Simulation summary

At the r2SCAN meta-GGA level, B<sub>2</sub>RuSc (space group Pnma) shows a total spin moment of 0.00 μB/formula unit.
At the HSE06 hybrid DFT level, C10H22MnN4O16P4 (space group P-1) shows a total spin moment of 5.00 μB/formula unit.
At the r2SCAN meta-GGA level, Ru<sub>5</sub>YZr<sub>4</sub> (space group R-3m) shows a total spin moment of 0.00 μB/formula unit.
According to r2SCAN meta-GGA, Ag<sub>2</sub>BaS<sub>4</sub>V (space group I222) has a total spin moment of 1.00 μB/formula unit.
According to DFT-LDA, Al<sub>2</sub>Co<sub>2</sub>IrMn<sub>2</sub>Pt (space group P-4m2) has a total spin moment of 9.00 μB/formula unit.
According to DFT (PBEsol), Fe7Sn4 (space group P-6m2) (remark: another spin order may be lower) has a total spin moment of 15.32 μB/formula unit.
According to r2SCAN meta-GGA, CaIn (space group Pm-3m) has a total spin moment of 0.00 μB/formula unit.
At the r2SCAN+rVV10 level, SbS2 (space group P21) shows a total spin moment of 0.00 μB/formula unit.
According to r2SCAN meta-GGA, Ba6MgPd2W3O18 (space group I4/mmm) has a total spin moment of 0.00 μB/formula unit.
At the r2SCAN+U+rVV10 level, CuC<sub>3</sub>H<sub>2</sub>O<sub>4</sub>·H<sub>2</sub>O (space group Pmn2<sub>1</sub>) (remark: the magnetic order is undecided) shows a total spin moment of 1.00 μB/formula unit.
At the r2SCAN meta-GGA level, BiCo<sub>6</sub>La<sub>12</sub> (space group Im-3) shows a total spin moment of 0.55 μB/formula unit.
According to r2SCAN meta-GGA, Ge<sub>2</sub>PtY (space group Immm) has a total spin moment of 0.00 μB/formula unit.
At the vdW-DF3-opt2 level, antimony telluride iodide (space group C2/m) shows a total spin moment of 0.00 μB/formula unit.
At the r2SCAN meta-GGA level, Hg<sub>6</sub>TeTl<sub>2</sub> (space group Fmmm) shows a total spin moment of 0.00 μB/formula unit.
At the r2SCAN meta-GGA level, CrCu<sub>3</sub>Li<sub>4</sub>O<sub>8</sub> (space group R-3m) shows a total spin moment of 0.00 μB/formula unit.
At the r2SCAN meta-GGA level, Ba2Sc8Pd7Sb8S2 (space group P-4m2) shows a total spin moment of 0.00 μB/formula unit.
At the r2SCAN meta-GGA level, C15 Fe<sub>2</sub>Hf (space group Fd-3m) shows a total spin moment of 3.7 μB/formula unit.
According to r2SCAN meta-GGA, BiO<sub>6</sub>Pb<sub>2</sub>Ru (space group Fm-3m) (remark: another spin order may be lower) has a total spin moment of 3.00 μB/formula unit.
According to r2SCAN meta-GGA, Gd6NiTe2 (space group P-62m) has a total spin moment of 47.72 μB/formula unit.
At the r2SCANh level, orthorhombic lanthanum orthoferrite shows a total spin moment of 0.00 μB/formula unit.
At the r2SCAN+rVV10 level, Cl<sub>9</sub>Cs<sub>3</sub>CuHg<sub>2</sub> (space group P-3m1) shows a total spin moment of 0.00 μB/formula unit.
At the r2SCAN+rVV10 level, As<sub>8</sub>CrGe<sub>7</sub>Te<sub>20</sub> (space group P1) (remark: the magnetic order is undecided) shows a total spin moment of 4.00 μB/formula unit.
At the r2SCAN+rVV10 level, NbS<sub>8</sub>Ta<sub>2</sub>Ti (space group Pmm2) (remark: another spin order may be lower) shows a total spin moment of 2.59 μB/formula unit.
According to HSE06 hybrid DFT, lutetium stannate (space group Fd-3m) has a total spin moment of 0.00 μB/formula unit.
According to DFT (PBE), NiSi<sub>3</sub>Ti (space group Cmmm) has a total spin moment of 0.00 μB/formula unit.
At the r2SCAN meta-GGA level, Au<sub>2</sub>SrZn<sub>3</sub> (space group P6/mmm) shows a total spin moment of 0.00 μB/formula unit.
At the r2SCAN meta-GGA level, Pb<sub>2</sub>Pd<sub>2</sub>Sr (space group I4/mmm) shows a total spin moment of 0.00 μB/formula unit.
At the HSE06 hybrid DFT level, CuGaGe<sub>4</sub>Ni<sub>4</sub>Ti<sub>5</sub> (space group R3m) shows a total spin moment of 0.00 μB/formula unit.
According to LDA+U, C16H28CuN2O2 (space group C2/c) (remark: another spin order may be lower) has a total spin moment of 1.00 μB/formula unit.
According to r2SCAN meta-GGA, FeIrNiPt (space group P2/m) (remark: not the ground state) has a total spin moment of 4.82 μB/formula unit.
According to r2SCAN+U, K3HgNi2F9 (space group P-3m1) has a total spin moment of 0.00 μB/formula unit.
At the r2SCAN meta-GGA level, GeIrV<sub>6</sub> (space group Pm-3) shows a total spin moment of 0.00 μB/formula unit.